{"compound": "Ag3CrO4F", "space_group": "P-43m", "method": "DFT-r2SCAN", "mean LO phonon frequency ω_LO [meV]": 35}
{"compound": "Mg2Si", "space_group": "Fm-3m", "method": "DFT-r2SCAN", "mean LO phonon frequency ω_LO [meV]": 44}
{"compound": "SrCuScSe3", "space_group": "Cmcm", "method": "DFT-r2SCAN", "mean LO phonon frequency ω_LO [meV]": 28}
{"compound": "Nd2AlO3N", "space_group": "I4mm", "method": "DFT-r2SCAN", "mean LO phonon frequency ω_LO [meV]": 68}
{"compound": "AgNb3O8", "space_group": "Ibam", "method": "DFT-r2SCAN", "mean LO phonon frequency ω_LO [meV]": 66}